Calculated properties

1. CB4Cl6O in R3m, No. 160: rVV10 unit cell volume (hexagonal axes, 36 atoms) 748.7 Å³
2. GeSnO2 in P4mm, No. 99: rev-vdW-DF2 volume of the conventional unit cell 64.06 Å³, number of formula units Z 1, volume per atom 16.01 Å³
3. RaZnPF in P4/nmm, No. 129: DFT (PBEsol) unit cell volume 166.6 Å³, number of atoms in the cell 8, volume per atom 20.82 Å³
4. Ti2V4Pd3 in Fmm2, No. 42: r2SCAN meta-GGA conventional cell volume 524.9 Å³, number of atoms in the cell 36, volume per atom 14.58 Å³
5. NiAlH6 in R-3, No. 148: DFT (PBEsol) volume of the unit cell (hexagonal axes) 171.7 Å³, number of formula units Z 3
6. Cs6RhPd23Te12 in Cm, No. 8: r2SCAN meta-GGA unit cell volume 2124 Å³, number of atoms in the cell 84, volume per atom 25.29 Å³
7. Zn4P in Pm-3m, No. 221: vdW-DF-cx unit-cell volume 100.9 Å³, number of atoms in the cell 5, volume per atom 20.17 Å³
8. Mg4ZnCd3In4 in P-43m, No. 215: PET-OMAD-S (machine-learned potential) volume of the conventional unit cell 286.2 Å³, number of formula units Z 1
9. Cu3Ag3Sn2Bi2 in Pm, No. 6: r2SCAN meta-GGA cell volume V (Z = 1) 201.7 Å³
10. ScInS3 in P21/m, No. 11: rVV10 unit cell volume 250.5 Å³, number of formula units Z 2, volume per atom 25.05 Å³
11. ScAgGa in Cmcm, No. 63: HSE06 hybrid DFT volume of the conventional unit cell (Z = 4) 223.9 Å³
12. Mg2PtPd in P4/mmm, No. 123: DFT-LDA volume of the unit cell (4 atoms) 59.36 Å³
13. GaSbO4 in F-43m, No. 216: r2SCAN meta-GGA volume of the conventional unit cell (Z = 4) 594.4 Å³
14. In5N3PAs in R3m: PET-MAD-S 1.6 (machine-learned potential) conventional cell volume (hexagonal axes, 30 atoms) 587.1 Å³
15. LiNaGeF6 in P312, No. 149: HSE06 hybrid DFT unit cell volume 109.8 Å³, number of formula units Z 1
16. Cs2InBiI6 in R-3, No. 148: r2SCAN meta-GGA volume of the unit cell (hexagonal axes, Z = 3) 1482 Å³, volume per atom 49.41 Å³